{"formula": "Na2Cr2TiS6", "sg": "C2/m", "case": "for T = 300 K", "xc": "r²SCAN", "median v_g of heat-carrying phonons along the direction of lowest κ [km s⁻¹]": 1.5, "median τ_ph (heat carriers, lowest-κ direction) [ps]": 5.7}